Ga₂Si₂O₇ (space group C2/c, #15) by r2SCAN -> net moment 0.0 μB/atom
Li₂ZnGeS₄ (space group Pc, #7) by r2SCAN -> band centre from the valence band top (filled shells, S 3p) -1.80 eV
BiScO₄ (space group Pca2₁, #29) by r2SCAN+rVV10 -> density 6.59 g/cm³, cohesive energy 5.19 eV/atom
Cs2TiSnO4 (space group Pmmn) by r2SCAN -> electrons per atom (filled shells, Cs 5p) 5.9, band centre from the valence band top (filled shells, Cs 5p) -7.66 eV, electrons per atom (filled shells, Ti 3d) 2.2, band centre from the valence band top (filled shells, Ti 3d) -2.76 eV, electrons per atom (filled shells, Sn 5s) 1.5, band centre from the valence band top (filled shells, Sn 5s) -4.02 eV
A15 Mo3Sn (space group Pm-3n), (100) surface by PBEsol -> surface energy 2.2 J/m2
Tl4SiGe3P4 (space group Cm) by r2SCAN -> density 6.402 g/cm³, mean distance to the nearest neighbour 2.487 Å, lattice constant a 20.78 Å, lattice constant b 4.151 Å, lattice constant c 7.189 Å, β of the conventional cell 96.62 °
ruthenium tetraboride (space group P4₂/nmc, #137) by AFQMC on cohesion (with the RPA's size correction) -> cohesive energy by AFQMC 6.18 eV per atom, share of the cohesive energy that comes from correlation 49 %
Rh₂NbIn (space group P4/mmm, #123) by r2SCAN -> energy of formation -0.5 eV/atom